Computed values

| formula | method | remark | ⟨Z*⟩ of Ga [e] | ⟨Z*⟩ of In [e] | ⟨Z*⟩ of O [e] | ⟨Z*⟩ of Zn [e] |
|---|---|---|---|---|---|---|
| non-crystalline In0.59Zn0.27Ga0.14O1.365 | r2SCAN+rVV10 | a learned potential made the glass | 2.90 | 3.23 | -2.12 | 2.15 |